r2SCAN run on BaPdO3 (Pm-3m), (310) surface finished: vacuum work function = 4.84 eV
r2SCAN run on Tb3Tl5 (Cmcm), (111) surface, ending in Tb over Tb and 2 Tl finished: vacuum work function = 3.50 eV
r2SCAN run on RbAgF₃ (rubidium silver fluoride) (Pm-3m), (110) slab finished: vacuum work function = 6.53 eV
mBEEF run on LaRhAsO (P4/nmm), (100) slab, film thickness 6.1 Å finished: vacuum work function = 3.69 eV
PBEsol run on Zr₅NbC₅ (zirconium niobium carbide) (C2/m), (100) slab, film thickness 4.9 Å finished: vacuum work function = 3.54 eV
r2SCAN run on V₆Si₅ (vanadium silicide) (Ibam), (010) slab, VSi-terminated, with V beneath finished: vacuum work function = 4.19 eV
PBEsol run on Ag₂Te₂Se (C2/m), (100) slab, film thickness 3.5 Å finished: vacuum work function = 5.00 eV
HSE06 run on sodium nickel dioxide (Pmmn), (010) slab, film thickness 11.3 Å finished: vacuum work function = 4.72 eV
r2SCAN run on Y₂Zn₃ intermetallic (Immm), (103) slab finished: vacuum work function = 3.55 eV
r2SCAN run on LiYGa4 (P-6m2), (10-10) surface, ending in LiY over 2 Ga finished: vacuum work function = 2.64 eV
r2SCAN run on Co₃Pt₂Al intermetallic (P4/mmm), (101) slab, film thickness 10.4 Å finished: vacuum work function = 4.63 eV
r2SCAN run on cubic perovskite SrNbO₃, (211) slab finished: vacuum work function = 2.93 eV